Calculated properties

* V8N (space group P42/mnm), at 300 K: r2SCAN median vg (heat carriers, highest-κ direction) 2.0 km s⁻¹, τ_median of heat carriers along the axis of largest κ 21 ps
* MgBi4Te7 (space group P-3m1, trigonal), T/K = 300: r2SCAN+rVV10 median speed of heat-carrying phonons along the lowest-κ direction 0.74 km s⁻¹, median heat-carrier lifetime in the least thermally conductive direction 68 ps
* Al2SeS2 (space group C2/m, monoclinic), T/K = 300: r2SCAN+rVV10 median speed of heat-carrying phonons along the lowest-κ direction 1.4 km s⁻¹, median heat-carrier lifetime in the least thermally conductive direction 12 ps
* HgNdCsSe3 (space group Cmcm, orthorhombic), T/K = 300: r2SCAN+rVV10 median speed of heat-carrying phonons along the lowest-κ direction 0.97 km s⁻¹, median heat-carrier lifetime in the least thermally conductive direction 17 ps
* Ga2P3O9F3 (space group P63/m, hexagonal), T/K = 300: r2SCAN median vg (heat carriers, highest-κ direction) 2.6 km s⁻¹, τ_median of heat carriers along the axis of largest κ 3.9 ps
* MoWTe3Se (space group P3m1, trigonal), T/K = 300: r2SCAN+rVV10 median vg (heat carriers, highest-κ direction) 2.0 km s⁻¹, τ_median of heat carriers along the axis of largest κ 47 ps
* Mg3PtO8B2 (space group C2/m, monoclinic), T/K = 600: r2SCAN median speed of heat-carrying phonons along the lowest-κ direction 2.7 km s⁻¹, median heat-carrier lifetime in the least thermally conductive direction 13 ps
* La4O4SeS2 (space group Amm2, orthorhombic), T/K = 600: r2SCAN median vg (heat carriers, highest-κ direction) 1.8 km s⁻¹, τ_median of heat carriers along the axis of largest κ 4.9 ps